First-principles data

NiAs-type vanadium phosphide | r²SCAN | volume of the unit cell 53.14 Å³ | number of atoms in the cell 4 | volume per atom 13.29 Å³